First-principles data

Crystal; Symmetry; System; Method; Result
P1 Te5 Y6; C2/m; -; r2SCAN+rVV10; enthalpy of formation -1.67 eV atom⁻¹
Ag3 Ba2 Ga1; Pmm2; -; MACE-MPA-0 (machine-learned potential); lowest optical phonon frequency at Γ (imaginary shown as negative) 54.68 1/cm
Ca1 Mg1 Sn2 Te4; P4mm; temperature: 300, bands: hse06, carriers: holes, doping: 19; AMSET without the carriers' screening of phonons (r2SCAN's bands fitted to HSE06's, with spin-orbit coupling); AMSET-predicted Seebeck coefficient α at nh = 10¹⁹ cm⁻³ and T = 300 K 209 μV K⁻¹
Al1 B2 Co5 Fe2; P4/mbm; -; DFT-r2SCAN; "shortest Co–B distance 1.99 Å; shortest Fe–B distance 2.38 Å; shortest Co–Al distance 2.39 Å"
S; P42/mnm; -; DFT (LDA); "D(E) averaged from about 0.2 eV below to about 0.2 eV above EF 0.517 states/eV per atom; Fermi velocity averaged over the Fermi surface 5.377 10⁵ m/s"
Br6 S1 Sr4; P4₂/nmc; -; r2SCAN+rVV10; "S quadrupolar coupling constant CQ (absolute value) 1.13 MHz; highest-frequency S NQR line 0.567 MHz"
B2 Mg1 Mn2 O6; R3̄; -; r2SCAN+U; net magnetization 0.00 μ_B/atom
Ge1 Ir2 Pt1 S4; Cc; -; DFT-HSE06; computed band gap 0.81 eV
D019 TiCo₃; P6₃/mmc; -; r2SCAN+SOC; "orbital moment per Co atom (M ∥ c) 0.056 Bohr magnetons; Co orbital magnetic moment (spin quantization axis along a) 0.083 Bohr magnetons"
Fe1 Ni14 Pd1; Amm2; -; DFT-r2SCAN; "intraband plasma frequency 5.62 eV; √⟨v_F²⟩ 3.55 ×10⁵ m/s; interconnect figure of merit ρλ 8.40 ×10⁻¹⁶ Ω m²; lowest plasma frequency ωp 5.40 eV; ħω_p (max) 5.78 eV; best-axis ρλ 8.10 ×10⁻¹⁶ Ω m²"
Ga3 Sc3 Zn2; Cmcm; -; DFT-r2SCAN; "scandium 3d occupation number per atom 1.9; centroid of the occupied Sc 3d PDOS (EF = 0) -1.60 eV; zinc 3d occupation number per atom 9.9; centroid of the occupied Zn 3d PDOS (EF = 0) -7.62 eV; gallium 4s occupation number per atom 1.3; centroid of the occupied Ga 4s PDOS (EF = 0) -6.75 eV"
Ni5 O6; C2/m; -; DFT-r2SCAN; "elongation of the Wulff shape 1.01; equilibrium morphology flatness 1.131; fractional area of the dominant set of symmetry-equivalent faces on the Wulff polyhedron 52 %; area-weighted mean surface energy from the Wulff construction 1.05 J/m2; formation energy E_f of 5 nm NPs -1.015 eV atom⁻¹"
Bi1 F5; C2/c; -; r2SCAN+rVV10 and r2SCAN; "αe 4.54; electron polaron stabilization energy 163 meV; polaronic electron mass 2.9 mₑ; average LO phonon energy 34 meV"
Ba4 Pb1 Se5; I4; -; r2SCAN+rVV10 shifted to the HSE06 gap; "ordinary refractive index at 589 nm 2.54; refractive index at 589 nm for light polarized along c 2.60"
Al1 Ti2 V1; Cmcm; -; DFT-r2SCAN; "shear modulus μ 65 GPa; Young's modulus E 166 GPa"
Ba1 F6 Sn1; R3̄; -; DFT-r2SCAN; "shear modulus μ 26.3 GPa; Young's modulus E 65.6 GPa; Poisson's ratio 0.25; mass density 5.25 g/cm3; hydrostatic bulk modulus 42.7 GPa; universal anisotropic index 0.77"